First-principles data

r2SCAN run on Cu₆YO₈Cl [Fm3̄m, cubic] finished: relative change in magnetic moment per unit volumetric strain, (dM/M)/(dV/V) = 0.22, hydrostatic bulk modulus = 157 GPa
r2SCAN run on RuCoHfSc [F4̄3m, cubic] finished: relative change in magnetic moment per unit volumetric strain, (dM/M)/(dV/V) = 1.83, hydrostatic bulk modulus = 156 GPa
r2SCAN run on CuNi₅ [P6̄m2, hexagonal] finished: relative change in magnetic moment per unit volumetric strain, (dM/M)/(dV/V) = 1.29, hydrostatic bulk modulus = 197 GPa
r2SCAN run on MgPt3(SO4)6 [R3] finished: relative change in magnetic moment per unit volumetric strain, (dM/M)/(dV/V) = -0.03, hydrostatic bulk modulus = 50.6 GPa
r2SCAN run on CrHfB₄ [Cmmm, orthorhombic] finished: relative change in magnetic moment per unit volumetric strain, (dM/M)/(dV/V) = 2.81, hydrostatic bulk modulus = 254 GPa
r2SCAN+U+rVV10 run on Cr₂KF₁₂ [P1̄, triclinic] finished: relative change in magnetic moment per unit volumetric strain, (dM/M)/(dV/V) = -0.18, hydrostatic bulk modulus = 20.7 GPa
r2SCAN run on SnZnRu [I4/mmm, tetragonal] finished: relative change in magnetic moment per unit volumetric strain, (dM/M)/(dV/V) = 22.3, hydrostatic bulk modulus = 138 GPa
r2SCAN run on LiEuAs [Pnma] finished: relative change in magnetic moment per unit volumetric strain, (dM/M)/(dV/V) = -0.01, hydrostatic bulk modulus = 41.8 GPa
r2SCAN run on MnIrZnGa [F-43m] finished: relative change in magnetic moment per unit volumetric strain, (dM/M)/(dV/V) = 0.52, hydrostatic bulk modulus = 166 GPa
r2SCAN run on Ir₈Fe [I4/mmm, tetragonal] finished: relative change in magnetic moment per unit volumetric strain, (dM/M)/(dV/V) = 1.32, hydrostatic bulk modulus = 341 GPa
r2SCAN run on AlMn₃Zr₂ [C2/m, monoclinic] finished: relative change in magnetic moment per unit volumetric strain, (dM/M)/(dV/V) = 1.18, hydrostatic bulk modulus = 88.5 GPa
r2SCAN run on Co₈Y₃LaP₈ [P4/mmm, tetragonal] finished: relative change in magnetic moment per unit volumetric strain, (dM/M)/(dV/V) = 0.81, hydrostatic bulk modulus = 140 GPa
r2SCAN run on Sn₃Co₂La₃ [C2/m, monoclinic] finished: relative change in magnetic moment per unit volumetric strain, (dM/M)/(dV/V) = 10.4, hydrostatic bulk modulus = 58.5 GPa
r2SCAN run on Ba2Mg3Ag2 [C2/m] finished: relative change in magnetic moment per unit volumetric strain, (dM/M)/(dV/V) = 0.78, hydrostatic bulk modulus = 27.9 GPa
r2SCAN run on Ga₅Fe₂Ti₄ [P2/m, monoclinic] finished: relative change in magnetic moment per unit volumetric strain, (dM/M)/(dV/V) = 4.04, hydrostatic bulk modulus = 114 GPa
r2SCAN run on IrCoHf₂ [Fm3̄m, cubic] finished: relative change in magnetic moment per unit volumetric strain, (dM/M)/(dV/V) = 0.78, hydrostatic bulk modulus = 185 GPa
r2SCAN run on Y2Mn2C3 [C2/m] finished: relative change in magnetic moment per unit volumetric strain, (dM/M)/(dV/V) = 2.56, hydrostatic bulk modulus = 133 GPa
r2SCAN run on Ir₃BiBa₄O₁₂ [C2/m, monoclinic] finished: relative change in magnetic moment per unit volumetric strain, (dM/M)/(dV/V) = 1.64, hydrostatic bulk modulus = 108 GPa
r2SCAN run on RhFeSrSi₂ [I4̄m2, tetragonal] finished: relative change in magnetic moment per unit volumetric strain, (dM/M)/(dV/V) = 0.46, hydrostatic bulk modulus = 71.8 GPa
r2SCAN run on ZrFeB4 [Cmmm] finished: relative change in magnetic moment per unit volumetric strain, (dM/M)/(dV/V) = 6.76, hydrostatic bulk modulus = 216 GPa
r2SCAN run on MgTiCo2 [P4/mmm] finished: relative change in magnetic moment per unit volumetric strain, (dM/M)/(dV/V) = 1.98, hydrostatic bulk modulus = 105 GPa
r2SCAN run on WNi3Pt4 [I4/mmm] finished: relative change in magnetic moment per unit volumetric strain, (dM/M)/(dV/V) = 2.78, hydrostatic bulk modulus = 249 GPa
r2SCAN run on Al₅Co₆V [Cmmm, orthorhombic] finished: relative change in magnetic moment per unit volumetric strain, (dM/M)/(dV/V) = 2.40, hydrostatic bulk modulus = 183 GPa
r2SCAN run on Fe₄MnSiB₂ [I4/mcm, tetragonal] finished: relative change in magnetic moment per unit volumetric strain, (dM/M)/(dV/V) = 1.07, hydrostatic bulk modulus = 206 GPa
r2SCAN run on Zn₇Co₅Ca [Imm2, orthorhombic] finished: relative change in magnetic moment per unit volumetric strain, (dM/M)/(dV/V) = 0.65, hydrostatic bulk modulus = 111 GPa
r2SCAN run on Ga₄Ru₅Zr [P4/mmm, tetragonal] finished: relative change in magnetic moment per unit volumetric strain, (dM/M)/(dV/V) = 5.06, hydrostatic bulk modulus = 213 GPa
r2SCAN run on ZrMg₃Sc₁₂ [P4/mmm, tetragonal] finished: relative change in magnetic moment per unit volumetric strain, (dM/M)/(dV/V) = 0.75, hydrostatic bulk modulus = 54.1 GPa
r2SCAN run on In₇Sr₁₁ [Fm3̄m, cubic] finished: relative change in magnetic moment per unit volumetric strain, (dM/M)/(dV/V) = 1.38, hydrostatic bulk modulus = 25.5 GPa
r2SCAN run on GaCuFeTi [F4̄3m, cubic] finished: relative change in magnetic moment per unit volumetric strain, (dM/M)/(dV/V) = 1.64, hydrostatic bulk modulus = 147 GPa
r2SCAN run on Ga₄Co₃Mg₂ [Fmmm, orthorhombic] finished: relative change in magnetic moment per unit volumetric strain, (dM/M)/(dV/V) = 0.67, hydrostatic bulk modulus = 99.0 GPa
r2SCAN run on In₅FeSc [P4/mmm, tetragonal] finished: relative change in magnetic moment per unit volumetric strain, (dM/M)/(dV/V) = 0.90, hydrostatic bulk modulus = 67.5 GPa
r2SCAN run on Al₆AuGd₂Si₄ [R3̄m, rhombohedral] finished: relative change in magnetic moment per unit volumetric strain, (dM/M)/(dV/V) = 0.01, hydrostatic bulk modulus = 88.8 GPa